First-principles data

At the DFT (r2SCAN) level, MgAg5Zn in P4/mmm shows a bulk modulus of 85 GPa.
According to DFT (r2SCAN), BaZn2GaSi in I4mm, No. 107 has a bulk modulus of 60 GPa.
According to DFT (r2SCAN), ScCu5Sn2 in P4/mmm, No. 123 has a bulk modulus of 113 GPa.
At the DFT (PBEsol) level, Y2AuO2 in I4/mmm, No. 139 shows a bulk modulus of 94 GPa.
According to r2SCAN+rVV10, Gd2AsI2 in P-3m1, No. 164 has a bulk modulus of 30 GPa.
At the DFT (r2SCAN) level, HfTaMo in Imma, No. 74 shows a bulk modulus of 185 GPa.
According to DFT (r2SCAN), Zr5ZnSb3 in P63/mcm has a bulk modulus of 122 GPa.
At the DFT (r2SCAN) level, η-carbide Ti3NiAl2C shows a bulk modulus of 169 GPa.
According to vdW-DF3-opt2, rock-salt RbCl has a bulk modulus of 18 GPa. Experimentally, it has a bulk modulus of 15.6 GPa (NaCl structure, 298 K, adiabatic).
According to rVV10, Al4BiSb3 in I4mm, No. 107 has a bulk modulus of 26 GPa.
According to r2SCAN+rVV10, Cs2GeSe3 in C2/m, No. 12 has a bulk modulus of 15 GPa.
At the DFT (r2SCAN) level, Mn2CoPo3 in P6_3/mcm, No. 193 shows a bulk modulus of 53 GPa.